ThSi2-type BaGe2 (space group I41/amd); DFT (PBEsol); temperature coefficient of the phonon-limited resistivity at 300 K 0.34 % per K
Sc-Os-Ag compound Sc2OsAg (space group Fm-3m); DFT (PBEsol); temperature coefficient of the phonon-limited resistivity at 300 K 0.37 % per K
Hf2CAs (space group P63/mmc); DFT (PBEsol); temperature coefficient of the phonon-limited resistivity at 300 K 0.40 % per K